First-principles data

compound  space group  method  result
MgBrCl  C2/m  r2SCAN+rVV10  mean Bader charge on magnesium atoms 1.73 e; mean Bader charge on bromine atoms -0.84 e; mean Bader charge on chlorine atoms -0.88 e
monoclinic sodium titanium bromide (NaTiBr4)  P2/m, no. 10  r2SCAN+U+rVV10  mean Bader charge on sodium atoms 0.87 e; mean Bader charge on titanium atoms 1.80 e; mean Bader charge on bromine atoms -0.67 e
cubic rubidium boride (RbB6)  Pm-3m, no. 221  r2SCAN  mean Bader charge on rubidium atoms 0.76 e; mean Bader charge on boron atoms -0.13 e
cubic perovskite LaAlO3  -  r2SCAN  mean Bader charge on lanthanum atoms 2.15 e; mean Bader charge on aluminum atoms 2.60 e; mean Bader charge on oxygen atoms -1.58 e
tetragonal strontium iron rhodium oxide (Sr3Fe2RhO9)  P4/mmm, no. 123  r2SCAN+U  mean Bader charge on strontium atoms 1.64 e; mean Bader charge on iron atoms 1.96 e; mean Bader charge on rhodium atoms 1.76 e; mean Bader charge on oxygen atoms -1.18 e
orthorhombic potassium iron chloride (KFeCl4)  Pnna, no. 52  r2SCAN+U+rVV10  mean Bader charge on potassium atoms 0.87 e; mean Bader charge on iron atoms 1.62 e; mean Bader charge on chlorine atoms -0.62 e
cubic rubidium strontium iridium hydride (RbSrIrH6)  F-43m, no. 216  r2SCAN  mean Bader charge on rubidium atoms 0.77 e; mean Bader charge on strontium atoms 1.60 e; mean Bader charge on iridium atoms 0.04 e; mean Bader charge on hydrogen atoms -0.40 e
tetragonal intermetallic RhPd2Zn5  I4/mmm, no. 139  r2SCAN  mean Bader charge on rhodium atoms -0.69 e; mean Bader charge on palladium atoms -0.46 e; mean Bader charge on zinc atoms 0.32 e
Ta3Ru  Pm-3n  r2SCAN  mean Bader charge on tantalum atoms 0.59 e; mean Bader charge on ruthenium atoms -1.78 e
triclinic C34H24F6MnN4O8  P-1, no. 2  r2SCAN+rVV10  mean Bader charge on nitrogen atoms -1.33 e; mean Bader charge on hydrogen atoms 0.23 e; mean Bader charge on manganese atoms 1.57 e; mean Bader charge on carbon atoms 0.37 e; mean Bader charge on oxygen atoms -1.26 e; mean Bader charge on fluorine atoms -0.68 e
monoclinic La6BiAs3P2  C2/m, no. 12  r2SCAN+rVV10  mean Bader charge on lanthanum atoms 1.67 e; mean Bader charge on bismuth atoms -1.46 e; mean Bader charge on arsenic atoms -1.68 e; mean Bader charge on phosphorus atoms -1.75 e
monoclinic rubidium magnesium indium arsenide (RbMgInAs2)  C2/m, no. 12  r2SCAN+rVV10  mean Bader charge on rubidium atoms 0.79 e; mean Bader charge on magnesium atoms 1.60 e; mean Bader charge on indium atoms 0.68 e; mean Bader charge on arsenic atoms -1.54 e
trigonal yttrium actinium copper germanide (YAcCu2Ge2)  P-3m1, no. 164  r2SCAN  mean Bader charge on yttrium atoms 1.74 e; mean Bader charge on actinium atoms 1.65 e; mean Bader charge on copper atoms -0.46 e; mean Bader charge on germanium atoms -1.23 e
trigonal TlCaAsI6  P312, no. 149  r2SCAN+rVV10  mean Bader charge on thallium atoms 0.62 e; mean Bader charge on calcium atoms 1.51 e; mean Bader charge on arsenic atoms 0.68 e; mean Bader charge on iodine atoms -0.47 e
trigonal Ca3Pd9GeB2  P-3m1, no. 164  r2SCAN  mean Bader charge on calcium atoms 1.42 e; mean Bader charge on palladium atoms -0.49 e; mean Bader charge on germanium atoms -0.01 e; mean Bader charge on boron atoms 0.10 e
C16H14N4O4  P-1  r2SCAN+rVV10  mean Bader charge on carbon atoms 0.34 e; mean Bader charge on hydrogen atoms 0.11 e; mean Bader charge on oxygen atoms -0.83 e; mean Bader charge on nitrogen atoms -0.90 e
CsSc5S8  C2/m  r2SCAN  mean Bader charge on cesium atoms 0.85 e; mean Bader charge on scandium atoms 1.87 e; mean Bader charge on sulfur atoms -1.28 e
orthorhombic intermetallic Ti3Pt4Cu  Pmma, no. 51  r2SCAN  mean Bader charge on titanium atoms 1.48 e; mean Bader charge on platinum atoms -1.15 e; mean Bader charge on copper atoms 0.17 e
orthorhombic K5SbO4F2  Amm2, no. 38  r2SCAN  mean Bader charge on potassium atoms 0.86 e; mean Bader charge on antimony atoms 2.74 e; mean Bader charge on oxygen atoms -1.32 e; mean Bader charge on fluorine atoms -0.88 e
trigonal lithium magnesium chromium fluoride (LiMgCrF6)  P-31c, no. 163  r2SCAN+U  mean Bader charge on lithium atoms 0.92 e; mean Bader charge on magnesium atoms 1.81 e; mean Bader charge on chromium atoms 2.06 e; mean Bader charge on fluorine atoms -0.80 e
CaCu2ZnAl  Imm2  r2SCAN  mean Bader charge on calcium atoms 1.39 e; mean Bader charge on copper atoms -0.82 e; mean Bader charge on zinc atoms -0.82 e; mean Bader charge on aluminum atoms 1.05 e
orthorhombic intermetallic CuAgIn2  Imm2, no. 44  r2SCAN  mean Bader charge on copper atoms -0.20 e; mean Bader charge on silver atoms -0.30 e; mean Bader charge on indium atoms 0.25 e
rhombohedral intermetallic Mo7Cr  R-3m, no. 166  r2SCAN  mean Bader charge on molybdenum atoms -0.04 e; mean Bader charge on chromium atoms 0.30 e
Ca2NiIrSn4  Amm2  r2SCAN  mean Bader charge on calcium atoms 1.37 e; mean Bader charge on nickel atoms -0.70 e; mean Bader charge on iridium atoms -1.55 e; mean Bader charge on tin atoms -0.12 e